Computed values

r²SCAN run on Na5(CN2)3 (Im-3m, no. 229) finished: cell volume = 367.4 Å³, number of formula units Z = 2
r²SCAN run on HfSiO4 (I41/amd, no. 141) finished: cell volume (Z = 4) = 258.7 Å³, volume per atom = 10.78 Å³